formula; space group; functional; remark; total magnetic moment per formula unit [μB]
Cd1 Cu3 Ni4 O48 V16; C2; DFT-HSE06; the magnetic order is undecided; 11.00
Br5 Cs2 Mo1 O1; I4mm; ωB97X; another spin order may be lower; 1.00
Ga3 Ge4 Ni3; Im-3m; DFT-r2SCAN; -; 0.00
Co2InAg3Au4; Amm2; r2SCAN+rVV10; not the ground state; 4.15